formula & space group & system & method & remark & result & expt. \\
\hline
VZrO4 & P2/c & - & r2SCAN+U & - & Zr RMS displacement per axis at 298 K 0.056 Å; V RMS displacement per axis at 298 K 0.057 Å; O RMS displacement per axis at 298 K 0.069 Å & - \\
amorphous Sb57Ge13Se30 & - & - & r2SCAN with HSE06's shift & a learned potential made the glass; this method failed a lab check: Tauc gap, between like materials & calculated band gap energy by the Tauc method 0.351 eV & - \\
ZnInGaO4 & R3m & Na on Zn's site & r2SCAN with HSE06 band edges & further charges may be stable & PL FWHM (300 K, electron capture, initial charge 0) 0.49 eV & - \\
Ag6MgSr2 & P-3m1 & - & DFT-r2SCAN & - & formation energy per atom -0.17 eV/atom & - \\
Zn6S5Se & C2 & neutral S vacancy (site 2 of 3), 36-atom cell & DFT-HSE06 & - & calculated widest band gap in the vicinity of the Fermi level 2.826 eV; calculated HOMO-LUMO energy gap ΔE_HL 2.826 eV & - \\
rutile NiF2 & - & - & r2SCAN+U & - & V_zz(Ni) -0.97 ×10²¹ V/m²; asymmetry parameter of the electric field gradient at Ni 0.02; magnitude of e²qQ/h at the Ni site 3.82 MHz; highest pure quadrupole resonance frequency of nickel 1.91 MHz; V_zz(F) -9.45 ×10²¹ V/m²; asymmetry parameter of the electric field gradient at F 0.40 & - \\
V11Ge8 & Pnma & - & DFT-r2SCAN & - & shear modulus 101 GPa; E 241 GPa; Poisson ratio 0.19; density ρ 7.06 g/cc; hydrostatic bulk modulus 129 GPa; universal elastic anisotropy (A_U) 0.06 & density = 6.89 g/cm³ (orthorhombic) \\
GaZnRhSc & F-43m & - & DFT-r2SCAN & metallic, and in good metals electrons carry most of the heat & Pugh's ratio B/G 3.72; longitudinal acoustic velocity 4.93 km s⁻¹; transverse elastic wave velocity v_t 2.19 km s⁻¹; Debye sound velocity v_D 2.47 km s⁻¹; Θ_D 298 K; glass limit of κ_lat 0.85 W/(m·K) & - \\
Cu3Si & P63/mmc & - & DFT-r2SCAN & - & unscreened intraband plasma energy 7.40 eV; minimum Drude plasma frequency over polarization directions 7.20 eV; percentage of solar radiation absorbed by an opaque slab 31 %; daylight transmission at 10 nm thickness 27 %; mean imaginary part of the interband dielectric function from 800 to 2500 nm 17 & - \\
V3B4(112)/monoclinic zirconia(11-1) stack & - & - & r2SCAN+rVV10 & - & shortest interatomic distance across the interface 1.45 Å; interface dipole barrier 0.74 eV & - \\
Re2WTi(1 1 0) slab & Fm-3m & - & RPBE & - & E_ad of H using RPBE -0.81 eV; E_ad of N using RPBE -1.82 eV; DFT-RPBE ΔΔE_ads(H − N) 1.02 eV & - \\
BaSrS2O6 & C2/c & - & DFT-r2SCAN & - & elastic constant C46 -0.8 GPa & - \\
beta-GaS & P63/mmc & - & HSEsol & - & calculated band gap E_g 2.51 eV & band gap = 2.5 eV \\
BiTlTe2 & R-3m & Te-site vacancy & DFT-HSE06 & further charges may be stable & ε(2+/0) − E_v 0.58 eV; E_c − ε(2+/0) 0.09 eV; ε(0/2−) − E_v 0.58 eV; E_c − ε(0/2−) 0.08 eV & - \\
Sr2SeI2 & R-3m & on the lattice of Sr2TeI2 & HSE06+D3 & - & nearest-neighbor distance averaged over all atoms 3.258 Å; average distance from the Se site to its 6 nearest neighbors 3.239 Å & - \\
crystalline TaAlC2 on amorphous ZrO2 & - & - & DFT-r2SCAN & a learned potential made the glass & vacuum work function of the separated metal slab 4.227 eV; work of separation W_sep without relaxation 2.190 J/m^2 & - \\